{"compound": "Ce2AsON", "space_group": "P3m1", "method": "r2SCAN", "average Bader charge of Ce [e]": 1.99, "average Bader charge of As [e]": -1.23, "average Bader charge of O [e]": -1.26, "average Bader charge of N [e]": -1.49}
{"compound": "Ti6O", "space_group": "P-31m, no. 162", "method": "HISS", "DOS within ~0.2 eV of E_F [states/eV per atom]": 0.436}
{"compound": "ScZr5Cu6", "space_group": "Immm, no. 71", "method": "r2SCAN", "computed E_gap [eV]": 0.0}
{"compound": "Mg(OH)2(0001)/Pd(111)", "method": "r²SCAN+rVV10", "remark": "this method missed its lab check", "static relative permittivity of the film normal to the interface": 4.20}